Q: What does DFT-r2SCAN give for AlGe2MoN5 [Cmc21]?
A: The total magnetic moment is 0.00 μB/formula unit.

Q: What does r2SCAN+rVV10 give for TiSi2O6 [C2/c, #15]?
A: The total magnetic moment is 0.00 μB/formula unit.

Task: estimate the HSEsol result for W6Fe7 [R-3m] (remark: other calculations of this phase find no net moment).
Answer: total magnetic moment 18.70 μB/formula unit

Task: estimate the DFT-r2SCAN result for Li4Tl3Pb [I4/mmm, #139].
Answer: total magnetic moment 0.00 μB/formula unit

Task: estimate the AM05 result for Fe5Co3 [Im-3m, #229].
Answer: total magnetic moment 18.43 μB/formula unit

Q: What does DFT-r2SCAN give for TmRhGe [Pnma, #62] (remark: 4f moments left out)?
A: The total magnetic moment is 0.00 μB/formula unit.

Q: What does DFT-r2SCAN give for ZrTi [Pmma, #51]?
A: The total magnetic moment is 0.00 μB/formula unit.

Q: What does r2SCANh give for La3Ti2N5I2 [P4mm, #99]?
A: The total magnetic moment is 0.00 μB/formula unit.

Task: estimate the DFT-r2SCAN result for Li3Pd [Fm-3m].
Answer: total magnetic moment 0.00 μB/formula unit

Q: What does DFT-r2SCAN give for SmTcGe [P4/nmm, #129] (remark: 4f moments left out)?
A: The total magnetic moment is 0.30 μB/formula unit.

Task: estimate the HSEsol result for KTeOF3 [Pm, #6].
Answer: total magnetic moment 0.00 μB/formula unit

Q: What does DFT-r2SCAN give for InGeTe3 [R-3]?
A: The total magnetic moment is 0.00 μB/formula unit.